DFT results

1. Lu2O2ICl in P4mm: DFT-HSE06 computed VBM–CBM gap 4.1 eV
2. NaMn2AsTe in P4mm: r2SCAN+rVV10 E_form -0.6 eV atom⁻¹